Computed values

Ga₃AsSb₂ [Imm2, orthorhombic]
functional: revPBE+D3(BJ)
cell volume V: 316.4 Å³
number of formula units Z: 2

MgCdW₂O₆ [Pmn2₁, orthorhombic]
functional: PBEsol
unit-cell volume: 216.4 Å³
number of formula units Z: 2